First-principles data

| formula | space group | system | functional | result |
|---|---|---|---|---|
| MoZn5 | Cmmm | - | r2SCAN+DMFT at 600 K with a fixed double counting | proportion of states on the magnetic ions at the poorer edge of the DMFT band gap, defined as 0 if the gap is absent or set by a broad band 0.00 % |
| Fe$_3$Co$_2$Ni | No. 123 | double counting: fixed, bands: pbesol, kelvin: 600 | PBEsol+DMFT at 600 K with a fixed double counting | proportion of states on the magnetic ions at the poorer edge of the DMFT band gap, defined as 0 if the gap is absent or set by a broad band 0.00 %; average long-lived magnetic moment of the Fe atoms from DMFT 2.41 μB |